DFT results

When melt-quenched amorphous Si₀.₅₇B₀.₂₄Al₀.₁₉O₁.₇₈₅ is calculated with r2SCAN+rVV10 (remark: a learned potential made the glass; the cells have voids; this method failed its lab check; its conductivities tend to be low), the thermal diffusivity at 300 K is 0.487 mm²/s.